crystal  symmetry  system  functional  remark  result
BaO6SiTe  #149  -  r2SCAN meta-GGA  -  electronic permittivity by r2SCAN 3.17
film of ilmenite-type CaSnO3 (10-14) on cubic ZnSe (110)  -  -  r2SCAN+rVV10  -  work of separation 1.06 J/m²; shortest distance across 1.95 Å; interface dipole -0.455 eV
PbS3Sr2  #164  -  PET-OMat-S (machine-learned potential)  -  shear modulus (Hill average) 30.47 GPa; Young's modulus (Hill average) 75.62 GPa; elastic constant C11 85.28 GPa; elastic constant C12 25.06 GPa; elastic constant C13 34.01 GPa; elastic constant C33 81.08 GPa
V4Fe5Ge  P4/mmm  -  r2SCAN meta-GGA  doubtful  formation energy -0.03 eV per atom
CoGaIrY2  #44  -  r2SCAN meta-GGA  -  elastic constant (C44) 26.4 GPa; elastic constant (C55) 53.1 GPa; elastic constant (C66) 45.8 GPa
Ca4Ir2Mg3  #12  -  r2SCAN meta-GGA  -  colour CIELAB (L*) 77; colour CIELAB (a*) 2; colour CIELAB (b*) 8; colour CIELAB (C*) 8
Bi2In  #191  -0.8% [1-100] uniaxial strain  rev-vdW-DF2  doubtful  mean Fermi velocity 10.15 10⁵ m/s
a-C36H26N9Si29 (mass density 1.934 g cm⁻³)  -  -  r2SCAN+rVV10  a learned potential made the glass  harmonic heat capacity (500 K) 1.22 J/(g K); harmonic heat capacity (600 K) 1.32 J/(g K)
CrB-type tungsten monoboride  -  300 K  r2SCAN meta-GGA  metallic, and in good metals electrons carry most of the heat; the lattice part leaves out scattering by electrons, so may be too high  electronic thermal conductivity by Wiedemann Franz at 300 K 56 W/(m K); lattice thermal conductivity within one 100 nm grain (a) 16 W/(m K); lattice thermal conductivity within one 100 nm grain (b) 18 W/(m K); lattice thermal conductivity within one 100 nm grain (c) 20 W/(m K)
HO6Ti2V  #14  -  r2SCAN+U  -  volume 9.8 Å³ per atom
C15H14N4O6  #2  -  r2SCAN+rVV10  -  formation energy -0.12 eV per atom
K8Po6Sr  #121  -  r2SCAN+rVV10  -  quadrupole coupling size (Sr) 37.1 MHz; highest NQR line (Sr) 6.18 MHz